Calculated properties

Within r2SCAN meta-GGA, Li₃GaSiO₅ in Pna2₁ (T = 600 K) is found to have a frequency below which heat is carried (50%) of 74 cm-1 and a frequency below which heat is carried (90%) of 181 cm-1. HfGeO4 in I41/amd (at 600 K) was studied in r2SCAN meta-GGA, where its frequency below which heat is carried (50%) equals 78 cm-1 and its frequency below which heat is carried (90%) equals 263 cm-1.